We ran PBE+D3(BJ) on SnZnO2 in #11 and found that its conventional cell volume is 120.4 Å³ and its number of atoms in the cell is 8.
We ran PET-OMAD-S+D3(BJ) (machine-learned potential) on HfSeH2 in R-3m and found that its conventional cell volume (hexagonal axes) is 280.2 Å³ and its number of atoms in the cell is 24.
We ran DFT-r2SCAN on Ca2TiPt4Ge3 in P-4m2 and found that its cell volume V (10 atoms) is 185.2 Å³.
When MoIr2Co in #139 is calculated with DFT-PBEsol, the unit cell volume is 107.5 Å³ and the number of atoms in the cell is 8.
We ran DFT-HSE06 on BaRh2Si9 in #15 and found that its conventional cell volume (Z = 4) is 822.7 Å³ and its volume per atom is 17.14 Å³.
We ran rev-vdW-DF2 on In2TeSe in #186 and found that its cell volume is 265.5 Å³ and its number of formula units Z is 2.
We ran B3LYP on Ca3ZrSi2O9 in P21/c and found that its unit cell volume is 802.2 Å³ and its number of atoms in the cell is 60.
When Sc2PdPt2Zn in #72 is calculated with DFT-r2SCAN, the unit-cell volume is 416.6 Å³, the number of atoms in the cell is 24 and the volume per atom is 17.36 Å³.
When K2AgSbCl6 in #2 is calculated with r²SCAN+rVV10, the unit-cell volume (10 atoms) is 278.1 Å³.
When TaTe4 in P4/ncc is calculated with r²SCAN+rVV10, the volume of the unit cell (Z = 12) is 1776 Å³.
When Ni5Ge in #12 is calculated with DFT-r2SCAN, the unit cell volume is 130.4 Å³ and the number of formula units Z is 2.
We ran PET-OMat-S (machine-learned potential) on WAl2 in #139 and found that its unit-cell volume is 92.33 Å³ and its number of formula units Z is 2.